Task: estimate the r2SCAN+rVV10 result for magnesium indium telluride (MgIn₂Te₄) in #82 (remark: without LO-TO splitting).
Answer: highest zone-center phonon 262 cm⁻¹

Task: estimate the r2SCAN result for ScPd₂Al in #123.
Answer: nearest neighbours (Pd–Al) 2.67 Å and nearest neighbours (Sc–Pd) 2.84 Å

Q: What does HSE06 give for Mg₂HgZnS₄ in #8 (+1.5% biaxial strain parallel to (010))?
A: The calculated band gap is 2.3 eV.

Q: What does r2SCAN give for YNi4Al8 in I4/mmm?
A: The states at the Fermi level is 0.33 per eV per atom.

Task: estimate the r2SCAN+rVV10 result for Cmcm BaPd(010) on Fm-3m LiF(100) (remark: this method failed a lab check: work of separation).
Answer: work of separation 0.271 J/m²

Q: What does r2SCAN+rVV10 give for δ-NbN(100) deposited on cubic Ca₃SnO(100) (remark: this method failed a lab check: work of separation)?
A: The work of separation is 1.09 J/m².

Q: What does r2SCAN+rVV10 shifted to the HSE06 gap give for NaCuI₂Br₆ in #2?
A: The refractive index at long wavelengths is 3.52, the electronic permittivity is 12.4, the refractive index at 589 nm is 2.03, the birefringence at long wavelengths is 2.872, the birefringence at 589 nm is 0.887 and the onset of direct absorption at 1 per μm is 0.57 eV.

Task: estimate the r2SCAN+U result for Ca₃PuTi₄O₁₂ in #6.
Answer: magnetisation 0.20 T and spin polarisation at Fermi level -96 %

Task: estimate the r2SCAN result for the (1 1 3) surface of Ca₆Mg₃Al in #11.
Answer: surface energy 0.6 J/m²

Q: What does r2SCAN with HSE06 band edges give for a vacancy on the cadmium sublattice (VCd) in Mg₂CdS₃ in #43 (remark: further charges may be stable)?
A: The unpaired electrons (charge +4) is 0.00, the unpaired electrons (charge +3) is 1, the unpaired electrons (charge +2) is 0.00, the unpaired electrons (charge -1) is 1 and the unpaired electrons (charge -2) is 0.00.

Task: estimate the PBEsol result for LaFe₆Pd₂TlSb₂₄ in #3.
Answer: bulk modulus 97 GPa

Task: estimate the HSE06 result for NH4BH4 in Pma2.
Answer: calculated band gap 7.0 eV

Q: What does r2SCAN give for a neutral calcium self-interstitial (Caᵢ) in Ca₂Ag₅Zn₂ in #123 (simulation box of 36 atoms)?
A: The density of states within about 0.4 eV of the Fermi level is 0.377 states/eV per atom.

Q: What does r2SCAN give for LuCr2Si2 in I4/mmm?
A: The electrons per atom (filled shells, Lu 5d) is 2.3, the band centre from the Fermi level (filled shells, Lu 5d) is -2.76 eV, the electrons per atom (filled shells, Lu 4f) is 14, the band centre from the Fermi level (filled shells, Lu 4f) is -4.69 eV, the electrons per atom (filled shells, Cr 3d) is 5.1 and the band centre from the Fermi level (filled shells, Cr 3d) is -2.06 eV.

Q: What does r2SCAN give for TiFe₃ in #63?
A: The plasma frequency is 4.65 eV, the rms Fermi velocity is 4.10 ×10⁵ m/s, the resistivity times mean free path is 10.4 ×10⁻¹⁶ Ω m², the lowest plasma frequency is 4.38 eV, the highest plasma frequency is 4.97 eV and the resistivity times mean free path along best axis is 9.20 ×10⁻¹⁶ Ω m².

Q: What does r2SCAN+rVV10 give for C18H48Si4Sn in R3?
A: The energy above hull is 82 meV/atom, the cohesive energy is 4.03 eV/atom, the density is 1.26 g/cm³ and the formation energy with spin-orbit coupling is -0.172 eV/atom.

Task: estimate the r2SCAN + SOC result for holes in the valence band of Ba₂HfSnO₆ in #225.
Answer: Seebeck coefficient at 300 K (doping 1e+18 per cm³) 742 μV/K, Seebeck coefficient at 300 K (doping 1e+19 per cm³) 544 μV/K, Seebeck coefficient at 300 K (doping 1e+20 per cm³) 348 μV/K and Seebeck coefficient at 300 K (doping 1e+21 per cm³) 160 μV/K

Q: What does r2SCAN+rVV10 give for the (0 0 1) surface of tin(IV) fluoride (SnF₄) in #139?
A: The surface energy is 0.3 J/m².

Q: What does r2SCAN give for Mg₂ZnO₃ in #36?
A: The elastic constant (C44) is 52.0 GPa, the elastic constant (C55) is 50.4 GPa and the elastic constant (C66) is 46.1 GPa.

Task: estimate the r2SCAN result for LaNiGa₂ in #65.
Answer: colour CIELAB (L*) 74, colour CIELAB (a*) 2, colour CIELAB (b*) 1 and colour CIELAB (C*) 2

Task: estimate the r2SCAN+rVV10 result for Li₄RaBi₂ in #166.
Answer: field gradient Vzz (Ra) -10.2 ×10²¹ V/m², field gradient's asymmetry (Ra) 0.00, field gradient Vzz (Bi) 6.66 ×10²¹ V/m², field gradient's asymmetry (Bi) 0.00, quadrupole coupling size (Bi) 67.9 MHz and highest NQR line (Bi) 11.3 MHz

Task: estimate the PBEsol result for tellurium-site niobium (NbTe) (site 1 of 2) in a sheet of Te₂As₂S (1/12 substitution).
Answer: substitution energy -0.2 eV

Q: What does r2SCAN+rVV10 with HSE06 band edges give for a vacancy on the lanthanum sublattice (VLa) in potassium lanthanum sulfide (KLaS₂) in #166 (under the most favorable growth conditions for the defect) (remark: further charges may be stable)?
A: The formation energy with Fermi level in mid gap is 2.62 eV.

Q: What does mBEEF give for CdSnBr₆ in #148?
A: The onset of strong absorption (10 per μm) is 2.320 eV, the reflectance at 589 nm is 18.80 %, the refractive index at 589 nm is 2.496, the extinction coefficient at 589 nm is 0.271, the refractive index at 193 nm is 2.094 and the extinction coefficient at 193 nm is 0.856.